{"formula": "NbSeCl3", "sg": "#13", "case": "S-on-Cl substitution (S_{Cl}), site 4g at 0.25 0.05 0.8", "xc": "r2SCAN+rVV10 with HSE06 band edges", "zero-phonon energy for hole capture at a centre of charge -1 [eV]": 0.96, "relaxation energy E_rel (hole capture, initial charge -1) [eV]": 0.33, "luminescence band maximum for radiative capture of a hole by the defect with charge -1 [eV]": 0.63}
{"formula": "PmPr2Cs3S6", "sg": "#12", "case": "Zr-on-Pr substitution (Zr_{Pr})", "xc": "r2SCAN+rVV10 with HSE06 band edges", "remark": "further charges may be stable", "zero-phonon energy for hole capture at a centre of charge 0 [eV]": 2.64, "relaxation energy E_rel (hole capture, initial charge 0) [eV]": 0.36, "average phonon energy for hole capture in charge state 0 [meV]": 32, "lower limit on the Huang–Rhys factor for hole capture by a center of charge 0": 11.3, "classical activation energy for non-radiative capture of a hole by the defect with charge 0 [eV]": 3.68, "luminescence band maximum for radiative capture of a hole by the defect with charge 0 [eV]": 2.29}
{"formula": "GaCdON", "sg": "#29", "case": "missing N atom (V_{N})", "xc": "r2SCAN with HSE06 band edges", "remark": "further charges may be stable", "ZPL of the conduction-band-to-defect transition (initial charge state +3) [eV]": 0.92, "Franck-Condon shift dFC for capture of an electron by a center of charge +3 [eV]": 0.62, "average phonon energy for electron capture in charge state +3 [meV]": 18, "Huang–Rhys factor S (lower bound, electron capture, q = +3)": 33.7, "classical barrier for nonradiative electron capture in the +3 charge state [eV]": 0.04}
{"formula": "α-Si3N4", "sg": "P31c", "case": "interstitial Mg", "xc": "r2SCAN with HSE06 band edges", "remark": "further charges may be stable", "zero-phonon energy for hole capture at a centre of charge 0 [eV]": 4.65}
{"formula": "Cu2AgPS4", "sg": "#31", "case": "N-on-S substitution (N_{S}), site 2a at 0 0.13 0.59", "xc": "r2SCAN with HSE06 band edges", "remark": "further charges may be stable", "ZPL of the conduction-band-to-defect transition (initial charge state 0) [eV]": 1.98, "Franck-Condon shift dFC for capture of an electron by a center of charge 0 [eV]": 0.16, "average phonon energy for electron capture in charge state 0 [meV]": 51, "classical barrier for nonradiative electron capture in the 0 charge state [eV]": 5.37, "vertical emission energy for radiative electron capture by the 0 state [eV]": 1.82, "PL FWHM (300 K, electron capture, initial charge 0) [eV]": 0.24}
{"formula": "RhBa4SbO8", "sg": "#65", "case": "N-on-O substitution (N_{O}), site 8o at 0.25 0 0.26", "xc": "r2SCAN with HSE06 band edges", "zero-phonon energy for hole capture at a centre of charge -1 [eV]": 1.60, "relaxation energy E_rel (hole capture, initial charge -1) [eV]": 0.57, "average phonon energy for hole capture in charge state -1 [meV]": 56, "lower limit on the Huang–Rhys factor for hole capture by a center of charge -1": 10.3, "classical activation energy for non-radiative capture of a hole by the defect with charge -1 [eV]": 0.46, "luminescence band maximum for radiative capture of a hole by the defect with charge -1 [eV]": 1.03}
{"formula": "HfSnO4", "sg": "Cmmm", "case": "Hf vacancy", "xc": "r2SCAN with HSE06 band edges", "ZPL of the conduction-band-to-defect transition (initial charge state -3) [eV]": 1.92, "Franck-Condon shift dFC for capture of an electron by a center of charge -3 [eV]": 1.05, "average phonon energy for electron capture in charge state -3 [meV]": 64, "Huang–Rhys factor S (lower bound, electron capture, q = -3)": 16.4, "classical barrier for nonradiative electron capture in the -3 charge state [eV]": 0.18, "vertical emission energy for radiative electron capture by the -3 state [eV]": 0.88}
{"formula": "BiBaSbO6", "sg": "#163", "case": "missing O atom (V_{O})", "xc": "r2SCAN with HSE06 band edges", "remark": "further charges may be stable", "ZPL of the conduction-band-to-defect transition (initial charge state +2) [eV]": 1.79, "Franck-Condon shift dFC for capture of an electron by a center of charge +2 [eV]": 1.10, "average phonon energy for electron capture in charge state +2 [meV]": 39, "Huang–Rhys factor S (lower bound, electron capture, q = +2)": 28.2, "classical barrier for nonradiative electron capture in the +2 charge state [eV]": 0.11, "vertical emission energy for radiative electron capture by the +2 state [eV]": 0.69}
{"formula": "wurtzite-stannite Cu2CdGeS4", "sg": "Pmn21", "case": "Cr on Cu's site", "xc": "r2SCAN with HSE06 band edges", "zero-phonon energy for hole capture at a centre of charge 0 [eV]": 0.92, "relaxation energy E_rel (hole capture, initial charge 0) [eV]": 0.12, "luminescence band maximum for radiative capture of a hole by the defect with charge 0 [eV]": 0.80, "emission bandwidth at 300 K for hole capture by a center of charge 0 [eV]": 0.19}
{"formula": "Ba3NF3", "sg": "#11", "case": "S-on-F substitution (S_{F}), site 2e at 0.65 0.25 0.61", "xc": "r2SCAN with HSE06 band edges", "remark": "further charges may be stable", "ZPL of the conduction-band-to-defect transition (initial charge state 0) [eV]": 1.54, "Franck-Condon shift dFC for capture of an electron by a center of charge 0 [eV]": 0.68, "average phonon energy for electron capture in charge state 0 [meV]": 28, "Huang–Rhys factor S (lower bound, electron capture, q = 0)": 24.5, "classical barrier for nonradiative electron capture in the 0 charge state [eV]": 0.27, "vertical emission energy for radiative electron capture by the 0 state [eV]": 0.86}
{"formula": "Ba3Y2O6", "sg": "I4/mmm", "case": "K on Ba's site, site 4e at 0 0 0.18", "xc": "r2SCAN with HSE06 band edges", "ZPL of the conduction-band-to-defect transition (initial charge state 0) [eV]": 3.36, "Franck-Condon shift dFC for capture of an electron by a center of charge 0 [eV]": 0.94, "average phonon energy for electron capture in charge state 0 [meV]": 42, "Huang–Rhys factor S (lower bound, electron capture, q = 0)": 22.4, "classical barrier for nonradiative electron capture in the 0 charge state [eV]": 1.54, "vertical emission energy for radiative electron capture by the 0 state [eV]": 2.41}
{"formula": "Mg2TeS", "sg": "P3m1", "case": "interstitial Te", "xc": "r2SCAN+rVV10 with HSE06 band edges", "zero-phonon energy for hole capture at a centre of charge -1 [eV]": 1.52, "classical activation energy for non-radiative capture of a hole by the defect with charge -1 [eV]": 0.01}
{"formula": "monoclinic barium orthotitanate", "case": "Sm-on-Ba substitution (Sm_{Ba}), site 4e at 0.03 -0.0 0.3", "xc": "HSE06", "zero-phonon energy for hole capture at a centre of charge 0 [eV]": 5.00, "relaxation energy E_rel (hole capture, initial charge 0) [eV]": 1.46, "average phonon energy for hole capture in charge state 0 [meV]": 51, "lower limit on the Huang–Rhys factor for hole capture by a center of charge 0": 28.6, "classical activation energy for non-radiative capture of a hole by the defect with charge 0 [eV]": 2.14, "luminescence band maximum for radiative capture of a hole by the defect with charge 0 [eV]": 3.54}
{"formula": "Mo2O4(P2O7)", "sg": "Pnma", "case": "F on O's site, site 4c at 0.05 0.25 0.08", "xc": "r2SCAN with HSE06 band edges", "zero-phonon energy for hole capture at a centre of charge 0 [eV]": 2.77, "relaxation energy E_rel (hole capture, initial charge 0) [eV]": 0.99, "average phonon energy for hole capture in charge state 0 [meV]": 98, "lower limit on the Huang–Rhys factor for hole capture by a center of charge 0": 10.1, "luminescence band maximum for radiative capture of a hole by the defect with charge 0 [eV]": 1.79}
{"formula": "Ca2Al2Hf2O9", "sg": "Pbcn", "case": "Hf on Ca's site", "xc": "r2SCAN with HSE06 band edges", "zero-phonon energy for hole capture at a centre of charge +1 [eV]": 5.33, "relaxation energy E_rel (hole capture, initial charge +1) [eV]": 0.95, "average phonon energy for hole capture in charge state +1 [meV]": 70, "lower limit on the Huang–Rhys factor for hole capture by a center of charge +1": 13.6, "luminescence band maximum for radiative capture of a hole by the defect with charge +1 [eV]": 4.38}
{"formula": "yavapaiite-type BaGe(PO4)2", "sg": "C2/m", "case": "Sb on Ge's site", "xc": "r2SCAN with HSE06 band edges", "zero-phonon energy for hole capture at a centre of charge -1 [eV]": 3.50, "relaxation energy E_rel (hole capture, initial charge -1) [eV]": 1.64, "average phonon energy for hole capture in charge state -1 [meV]": 64, "luminescence band maximum for radiative capture of a hole by the defect with charge -1 [eV]": 1.86, "emission bandwidth at 300 K for hole capture by a center of charge -1 [eV]": 0.83}
{"formula": "Ba3As14", "sg": "#14", "case": "S-on-As substitution (S_{As}), site 4e at 0.39 0.56 0.82", "xc": "r2SCAN+rVV10 with HSE06 band edges", "zero-phonon energy for hole capture at a centre of charge 0 [eV]": 0.93, "relaxation energy E_rel (hole capture, initial charge 0) [eV]": 0.46, "average phonon energy for hole capture in charge state 0 [meV]": 9, "lower limit on the Huang–Rhys factor for hole capture by a center of charge 0": 48.4, "classical activation energy for non-radiative capture of a hole by the defect with charge 0 [eV]": 0.12, "luminescence band maximum for radiative capture of a hole by the defect with charge 0 [eV]": 0.47}
{"formula": "Li6NBr3", "sg": "Ibca", "case": "Pm on Li's site, site 16f at 0.18 0.14 0.69", "xc": "r2SCAN with HSE06 band edges", "zero-phonon energy for hole capture at a centre of charge +1 [eV]": 2.25, "relaxation energy E_rel (hole capture, initial charge +1) [eV]": 1.08, "average phonon energy for hole capture in charge state +1 [meV]": 36, "classical activation energy for non-radiative capture of a hole by the defect with charge +1 [eV]": 0.32, "luminescence band maximum for radiative capture of a hole by the defect with charge +1 [eV]": 1.18, "emission bandwidth at 300 K for hole capture by a center of charge +1 [eV]": 0.60}
{"formula": "MgCa2BaSi2O8", "sg": "#147", "case": "Li-on-Ca substitution (Li_{Ca})", "xc": "r2SCAN with HSE06 band edges", "remark": "further charges may be stable", "ZPL of the conduction-band-to-defect transition (initial charge state 0) [eV]": 5.48, "Franck-Condon shift dFC for capture of an electron by a center of charge 0 [eV]": 1.46, "average phonon energy for electron capture in charge state 0 [meV]": 63, "Huang–Rhys factor S (lower bound, electron capture, q = 0)": 23.1, "classical barrier for nonradiative electron capture in the 0 charge state [eV]": 2.75, "vertical emission energy for radiative electron capture by the 0 state [eV]": 4.02}
{"formula": "NaKTe", "sg": "#62", "case": "interstitial H atom (H_{i})", "xc": "r2SCAN+rVV10 with HSE06 band edges", "zero-phonon energy for hole capture at a centre of charge -1 [eV]": 1.50, "relaxation energy E_rel (hole capture, initial charge -1) [eV]": 0.72, "average phonon energy for hole capture in charge state -1 [meV]": 20, "lower limit on the Huang–Rhys factor for hole capture by a center of charge -1": 36.7, "classical activation energy for non-radiative capture of a hole by the defect with charge -1 [eV]": 0.21, "luminescence band maximum for radiative capture of a hole by the defect with charge -1 [eV]": 0.78}
{"formula": "HgBeS2", "sg": "I-42d", "case": "interstitial S", "xc": "r2SCAN with HSE06 band edges", "ZPL of the conduction-band-to-defect transition (initial charge state +1) [eV]": 1.55, "Franck-Condon shift dFC for capture of an electron by a center of charge +1 [eV]": 0.40, "average phonon energy for electron capture in charge state +1 [meV]": 48, "Huang–Rhys factor S (lower bound, electron capture, q = +1)": 8.3, "classical barrier for nonradiative electron capture in the +1 charge state [eV]": 0.82, "vertical emission energy for radiative electron capture by the +1 state [eV]": 1.15}
{"formula": "InBiTeS2", "sg": "#11", "case": "Ni-on-In substitution (Ni_{In})", "xc": "r2SCAN+rVV10 with HSE06 band edges", "remark": "further charges may be stable", "ZPL of the conduction-band-to-defect transition (initial charge state 0) [eV]": 0.99, "Franck-Condon shift dFC for capture of an electron by a center of charge 0 [eV]": 0.68, "average phonon energy for electron capture in charge state 0 [meV]": 28, "Huang–Rhys factor S (lower bound, electron capture, q = 0)": 24.5, "classical barrier for nonradiative electron capture in the 0 charge state [eV]": 0.04}
{"formula": "MgGeN2 (magnesium germanium nitride)", "sg": "#122", "case": "Al-on-Ge substitution (Al_{Ge})", "xc": "r2SCAN with HSE06 band edges", "remark": "further charges may be stable", "ZPL of the conduction-band-to-defect transition (initial charge state 0) [eV]": 3.14, "Franck-Condon shift dFC for capture of an electron by a center of charge 0 [eV]": 0.59, "average phonon energy for electron capture in charge state 0 [meV]": 68, "Huang–Rhys factor S (lower bound, electron capture, q = 0)": 8.8, "classical barrier for nonradiative electron capture in the 0 charge state [eV]": 2.71, "vertical emission energy for radiative electron capture by the 0 state [eV]": 2.54}
{"formula": "Al2CS", "sg": "I-42d", "case": "C vacancy", "xc": "r2SCAN with HSE06 band edges", "remark": "further charges may be stable", "zero-phonon energy for hole capture at a centre of charge +1 [eV]": 1.64, "relaxation energy E_rel (hole capture, initial charge +1) [eV]": 0.61, "average phonon energy for hole capture in charge state +1 [meV]": 41, "lower limit on the Huang–Rhys factor for hole capture by a center of charge +1": 15.0, "classical activation energy for non-radiative capture of a hole by the defect with charge +1 [eV]": 0.43, "luminescence band maximum for radiative capture of a hole by the defect with charge +1 [eV]": 1.03}
{"formula": "ZnInGaO4 (indium gallium zinc oxide)", "sg": "#160", "case": "interstitial N atom (N_{i})", "xc": "r2SCAN with HSE06 band edges", "remark": "further charges may be stable", "ZPL of the conduction-band-to-defect transition (initial charge state +3) [eV]": 1.68}
{"formula": "MgBaO2", "sg": "#63", "case": "native O interstitial (O_{i})", "xc": "r2SCAN with HSE06 band edges", "remark": "further charges may be stable", "zero-phonon energy for hole capture at a centre of charge -1 [eV]": 2.74, "classical activation energy for non-radiative capture of a hole by the defect with charge -1 [eV]": 0.06}
{"formula": "Ba2InNbO6", "sg": "Fm-3m", "case": "F on O's site", "xc": "r2SCAN with HSE06 band edges", "remark": "further charges may be stable", "zero-phonon energy for hole capture at a centre of charge 0 [eV]": 4.16, "relaxation energy E_rel (hole capture, initial charge 0) [eV]": 0.95, "average phonon energy for hole capture in charge state 0 [meV]": 79, "lower limit on the Huang–Rhys factor for hole capture by a center of charge 0": 12.0, "classical activation energy for non-radiative capture of a hole by the defect with charge 0 [eV]": 2.70, "luminescence band maximum for radiative capture of a hole by the defect with charge 0 [eV]": 3.21}
{"formula": "BaZn3V2O8(OH)2", "sg": "R-3m", "case": "F on O's site, site 18h at 0.16 0.84 0.56", "xc": "r2SCAN with HSE06 band edges", "remark": "further charges may be stable; By its imaginary polar vibration the perfect crystal would distort at 0 K, and these numbers are for the undistorted form", "zero-phonon energy for hole capture at a centre of charge 0 [eV]": 3.34, "relaxation energy E_rel (hole capture, initial charge 0) [eV]": 1.34, "average phonon energy for hole capture in charge state 0 [meV]": 88, "classical activation energy for non-radiative capture of a hole by the defect with charge 0 [eV]": 0.75, "luminescence band maximum for radiative capture of a hole by the defect with charge 0 [eV]": 2.00, "emission bandwidth at 300 K for hole capture by a center of charge 0 [eV]": 0.84}
{"formula": "V2ZrCaO8", "sg": "#119", "case": "interstitial H atom (H_{i})", "xc": "r2SCAN with HSE06 band edges", "remark": "further charges may be stable", "zero-phonon energy for hole capture at a centre of charge 0 [eV]": 3.09, "relaxation energy E_rel (hole capture, initial charge 0) [eV]": 0.99, "average phonon energy for hole capture in charge state 0 [meV]": 75, "lower limit on the Huang–Rhys factor for hole capture by a center of charge 0": 13.3, "classical activation energy for non-radiative capture of a hole by the defect with charge 0 [eV]": 1.10, "luminescence band maximum for radiative capture of a hole by the defect with charge 0 [eV]": 2.09}
{"formula": "Ag2ZrSe2O6F2", "sg": "#64", "case": "antisite Zr on the Ag sublattice (Zr_{Ag}), site 8d at 0.22 0 0", "xc": "r2SCAN with HSE06 band edges", "remark": "further charges may be stable", "ZPL of the conduction-band-to-defect transition (initial charge state +2) [eV]": 2.32, "Franck-Condon shift dFC for capture of an electron by a center of charge +2 [eV]": 1.12, "average phonon energy for electron capture in charge state +2 [meV]": 58, "classical barrier for nonradiative electron capture in the +2 charge state [eV]": 0.32, "vertical emission energy for radiative electron capture by the +2 state [eV]": 1.19, "PL FWHM (300 K, electron capture, initial charge +2) [eV]": 0.67}
{"formula": "LaAgOS", "sg": "P4/nmm", "case": "O vacancy", "xc": "r2SCAN with HSE06 band edges", "remark": "further charges may be stable; The perfect crystal gains by a distortion that a defect or a carrier set off in another calculation, so it is probably unstable at 0 K, and these numbers are for the undistorted form", "zero-phonon energy for hole capture at a centre of charge +1 [eV]": 1.78, "relaxation energy E_rel (hole capture, initial charge +1) [eV]": 0.56, "average phonon energy for hole capture in charge state +1 [meV]": 34, "lower limit on the Huang–Rhys factor for hole capture by a center of charge +1": 16.4, "classical activation energy for non-radiative capture of a hole by the defect with charge +1 [eV]": 0.67, "luminescence band maximum for radiative capture of a hole by the defect with charge +1 [eV]": 1.23}
{"formula": "Si5O(PO4)6 (silicon oxide phosphate)", "sg": "#148", "case": "N-on-O substitution (N_{O}), site 18f at 0.02 0.82 0.41", "xc": "r2SCAN with HSE06 band edges", "ZPL of the conduction-band-to-defect transition (initial charge state 0) [eV]": 5.21, "Franck-Condon shift dFC for capture of an electron by a center of charge 0 [eV]": 1.45, "average phonon energy for electron capture in charge state 0 [meV]": 106, "Huang–Rhys factor S (lower bound, electron capture, q = 0)": 13.8, "classical barrier for nonradiative electron capture in the 0 charge state [eV]": 2.43, "vertical emission energy for radiative electron capture by the 0 state [eV]": 3.76}